We ran r2SCAN on Rb2KIF6 (space group P-1, no. 2) and found that its energy above the ground-state hull is 70 meV/atom, its energy of cohesion is 3.23 eV per atom, its mass per unit volume is 3.70 g/cm3 and its spin-orbit-corrected formation energy per atom is -2.344 eV per atom.

When LaRhO3 (space group Imma) is calculated with r2SCAN, the energy above the ground-state hull is 27 meV/atom, the energy of cohesion is 5.94 eV per atom and the mass per unit volume is 7.72 g/cm3. Experimentally, LaRhO3 (perovskite, Pnma) has a density of 7.866 g/cm³ (from unit-cell volume).

When CaHgO2 (space group R-3m) is calculated with r2SCAN, the energy above the ground-state hull is 0.0 meV/atom, the energy of cohesion is 3.98 eV per atom, the mass per unit volume is 6.56 g/cm3 and the spin-orbit-corrected formation energy per atom is -1.935 eV per atom.

When AgRhS2 (space group R3m) is calculated with r2SCAN, the energy above the ground-state hull is 38 meV/atom, the energy of cohesion is 3.98 eV per atom and the mass per unit volume is 6.28 g/cm3.

We ran r²SCAN+U on CuMgPt2O6 (space group Cmmm, no. 65) and found that its energy above the ground-state hull is 0.0 meV/atom, its mass per unit volume is 8.79 g/cm3 and its spin-orbit-corrected formation energy per atom is -1.260 eV per atom.

When silver thioarsenate (space group Pmn2_1, no. 31) is calculated with r2SCAN, the energy above the ground-state hull is 0.0 meV/atom, the energy of cohesion is 3.06 eV per atom and the mass per unit volume is 4.84 g/cm3.

We ran r²SCAN+rVV10 on TlInSiS4 (space group Pnma, no. 62) and found that its energy above the ground-state hull is 22 meV/atom, its energy of cohesion is 3.89 eV per atom, its mass per unit volume is 4.27 g/cm3 and its spin-orbit-corrected formation energy per atom is -0.701 eV per atom. In the lab, TlInSiS4 (orthorhombic) shows a density of 4.34 g/cm³ (calculated from lattice parameters).

We ran r²SCAN+rVV10 on TlUH2Cl8 (space group P-1, no. 2) and found that its energy above the ground-state hull is 13 meV/atom, its energy of cohesion is 3.38 eV per atom, its mass per unit volume is 3.64 g/cm3 and its spin-orbit-corrected formation energy per atom is -1.417 eV per atom.

When AuBr2Cl (space group P2_1/c, no. 14) is calculated with r²SCAN+rVV10, the energy above the ground-state hull is 8 meV/atom, the energy of cohesion is 2.28 eV per atom, the mass per unit volume is 5.59 g/cm3 and the spin-orbit-corrected formation energy per atom is -0.264 eV per atom.

When ordered Cd0.5Zn0.5Te0.5Se0.5 (space group R3m, no. 160) is calculated with r²SCAN+rVV10, the energy above the ground-state hull is 105 meV/atom, the energy of cohesion is 2.62 eV per atom, the mass per unit volume is 5.65 g/cm3 and the spin-orbit-corrected formation energy per atom is -0.563 eV per atom.

When ordered Sr2CuW0.5Mo0.5O6 (space group P4/m, no. 83) is calculated with r2SCAN, the energy above the ground-state hull is 34 meV/atom, the energy of cohesion is 5.58 eV per atom, the mass per unit volume is 6.37 g/cm3 and the spin-orbit-corrected formation energy per atom is -2.449 eV per atom.

We ran r2SCAN on BaLaON (space group R3m, no. 160) and found that its energy above the ground-state hull is 45 meV/atom, its energy of cohesion is 5.50 eV per atom and its mass per unit volume is 6.37 g/cm3.

When PbCl2-type barium bromide chloride (space group Pnma, no. 62) is calculated with r²SCAN+rVV10, the energy above the ground-state hull is 82 meV/atom, the energy of cohesion is 4.42 eV per atom and the mass per unit volume is 4.33 g/cm3. Experiment gives BaBrCl (Pnma) a density of 4.5 g/cm³ (Eu-doped).

When bismuth manganite (space group P2_1/c, no. 14) is calculated with r²SCAN+U, the energy above the ground-state hull is 22 meV/atom, the mass per unit volume is 8.39 g/cm3 and the spin-orbit-corrected formation energy per atom is -1.591 eV per atom. Measurements on BiMnO3 (perovskite) find a density of 8.43 g/cm³ (from unit-cell volume).

When Rb2CuMoSe4 (space group Fddd) is calculated with r²SCAN+rVV10, the energy above the ground-state hull is 23 meV/atom, the energy of cohesion is 3.69 eV per atom and the mass per unit volume is 4.55 g/cm3.

When RhSbTe (space group P2_13, no. 198) is calculated with r2SCAN, the energy above the ground-state hull is 0.0 meV/atom, the energy of cohesion is 3.97 eV per atom, the mass per unit volume is 8.73 g/cm3 and the spin-orbit-corrected formation energy per atom is -0.546 eV per atom. In experiments on RhSbTe (pyrite type), the density is 8.96 g/cm³ (298 K, X-ray density).

We ran r²SCAN+rVV10 on RbFeZrSe3 (space group P2_1/m, no. 11) and found that its energy above the ground-state hull is 0.0 meV/atom, its energy of cohesion is 4.57 eV per atom and its mass per unit volume is 5.00 g/cm3.

When NaCa2C3H (space group P4/mbm, no. 127) is calculated with r2SCAN, the energy above the ground-state hull is 32 meV/atom, the energy of cohesion is 4.61 eV per atom and the mass per unit volume is 2.51 g/cm3.

We ran r²SCAN+rVV10 on C13H14N2O4 (space group P-1) and found that its energy above the ground-state hull is 232 meV/atom, its energy of cohesion is 4.91 eV per atom and its mass per unit volume is 1.42 g/cm3.

When KVOF4 (space group P2_1/c, no. 14) is calculated with r2SCAN, the energy above the ground-state hull is 0.0 meV/atom, the energy of cohesion is 4.75 eV per atom and the mass per unit volume is 3.00 g/cm3.

We ran r2SCAN on MgTeO4 (space group P2_1/c, no. 14) and found that its energy above the ground-state hull is 0.0 meV/atom, its energy of cohesion is 4.33 eV per atom, its mass per unit volume is 5.36 g/cm3 and its spin-orbit-corrected formation energy per atom is -1.763 eV per atom.

We ran r²SCAN+rVV10 on Tl2BeBr4 (space group P21/m) and found that its energy above the ground-state hull is 9 meV/atom, its energy of cohesion is 3.14 eV per atom, its mass per unit volume is 5.81 g/cm3 and its spin-orbit-corrected formation energy per atom is -1.008 eV per atom.

When SrMn3(AsO4)3 (space group Imma, no. 74) is calculated with r²SCAN+U, the energy above the ground-state hull is 0.0 meV/atom and the mass per unit volume is 4.35 g/cm3.

We ran r2SCAN on AuCr2HS4 (space group P-6m2, no. 187) and found that its energy above the ground-state hull is 26 meV/atom, its energy of cohesion is 3.79 eV per atom, its mass per unit volume is 5.08 g/cm3 and its spin-orbit-corrected formation energy per atom is -0.713 eV per atom.

When C4H12Br4CuN2 (space group C2/c, no. 15) is calculated with r²SCAN+rVV10, the energy above the ground-state hull is 109 meV/atom, the energy of cohesion is 3.73 eV per atom and the mass per unit volume is 2.74 g/cm3.

We ran r²SCAN+U on Cs2Li3FeO4 (space group Ibam, no. 72) and found that its energy above the ground-state hull is 0.0 meV/atom and its mass per unit volume is 4.50 g/cm3.

We ran r²SCAN+U on Tl3CeBr6 (space group P21/c) and found that its energy above the ground-state hull is 27 meV/atom and its mass per unit volume is 5.44 g/cm3.

We ran r2SCAN on ZnSnAsP (space group Cc, no. 9) and found that its energy above the ground-state hull is 2 meV/atom, its energy of cohesion is 3.01 eV per atom, its mass per unit volume is 5.04 g/cm3 and its spin-orbit-corrected formation energy per atom is -0.264 eV per atom.

When K2HgCl2F2 (space group Pbam, no. 55) is calculated with r2SCAN, the energy above the ground-state hull is 6 meV/atom, the energy of cohesion is 2.96 eV per atom, the mass per unit volume is 4.06 g/cm3 and the spin-orbit-corrected formation energy per atom is -2.023 eV per atom.

We ran r2SCAN on Fr4Pb3F10 (space group I4/mmm, no. 139) and found that its energy above the ground-state hull is 1 meV/atom, its mass per unit volume is 6.93 g/cm3 and its spin-orbit-corrected formation energy per atom is -2.622 eV per atom.

When C10H26O6P2Sn (space group P-1, no. 2) is calculated with r²SCAN+rVV10, the energy above the ground-state hull is 101 meV/atom, the energy of cohesion is 4.20 eV per atom, the mass per unit volume is 1.73 g/cm3 and the spin-orbit-corrected formation energy per atom is -0.519 eV per atom.

We ran r²SCAN+rVV10 on Mg2Ga2Te5 (space group P-3m1, no. 164) and found that its energy above the ground-state hull is 26 meV/atom, its energy of cohesion is 3.12 eV per atom, its mass per unit volume is 5.14 g/cm3 and its spin-orbit-corrected formation energy per atom is -0.640 eV per atom.